Simulation summary

r²SCAN+rVV10 predicts that CuSeO4·5H2O in P-1 has a hole mass (at 14° from [10−1]) of 44 m_e.

PBEsol predicts that Cd4SbAsBr2 in I-4 has a hole mass (harmonic mean over directions) of 0.789 m_e, a shear modulus (Hill average) of 8.23 GPa, a Young's modulus (Hill average) of 22.73 GPa, an elastic constant C11 of 34.68 GPa and an elastic constant C12 of 29.25 GPa.

r2SCAN predicts that layered perovskite calcium pyroniobate in P21 has a r2SCAN gap without the coupling of 3.60 eV. In experiments on Ca2Nb2O7 (phase not stated), the band gap is 4.3 eV (powder).

LAK gives CaIrO3 in Cmcm a spin moment of Ir of 0.47 μB.